According to PET-MAD-S 1.6 (machine-learned potential), PtZnScMg (space group #99) has a unit cell volume of 69.57 Å³, a number of atoms in the cell of 4 and a volume per atom of 17.39 Å³. According to r²SCAN+rVV10, SnIn<sub>2</sub>HgSe<sub>2</sub>S<sub>4</sub> (space group #141) has a unit cell volume of 2010 Å³ and a number of atoms in the cell of 80. At the r²SCAN+rVV10 level, Be<sub>3</sub>SiAs<sub>2</sub>Te<sub>2</sub> (space group #51) shows a unit cell volume of 329.1 Å³, a number of atoms in the cell of 16 and a volume per atom of 20.57 Å³. According to r2SCAN meta-GGA, Na<sub>3</sub>HS (space group #167) has a unit cell volume (hexagonal axes) of 519.9 Å³ and a number of atoms in the cell of 30.